Simulation summary

Crystal	Space group	Method	Largest principal refractive index	Mean Born charge of Bi [e]
BiSbTeSe2	R3m	derived from perturbation theory for the dielectric response (r²SCAN)	4.96	4.77